{"formula": "LiZn(CO₃)(OH)", "sg": "Pmn2₁", "case": "magnesium substitutional on lithium, in the growth that favours it most", "xc": "r2SCAN with HSE06 band edges", "remark": "further charges may be stable", "defect formation energy with E_F halfway between the VBM and CBM [eV]": 1.21}